Simulation summary

* trigonal Hf4Si2CN in P-3m1: SOGGA unit cell volume 117.6 Å³, number of formula units Z 1
* Ge3N4 in I-43d: revPBE+D3(BJ) unit cell volume 320.9 Å³, number of formula units Z 4
* chalcopyrite MgSiAs2 in I-42d: HSE06+D3 cell volume 359.0 Å³, number of formula units Z 4
* monoclinic BeCuK2Cl6 in P21/m: r2SCAN+rVV10 volume of the unit cell (20 atoms) 493.8 Å³
* cubic Rh3Pa3Sb4 in I-43d: r2SCAN meta-GGA cell volume V (40 atoms) 886.8 Å³, volume per atom 22.17 Å³
* cubic Zn2AgZr in Fm-3m: DFT-LDA conventional cell volume (Z = 4) 251.8 Å³
* trigonal Mg4SeTe3 in P3m1: PET-MAD-S 1.6 (machine-learned potential) unit cell volume (8 atoms) 254.3 Å³
* monoclinic AlZn4 in C2/m: GGA-PBEsol unit cell volume 146.0 Å³, number of atoms in the cell 10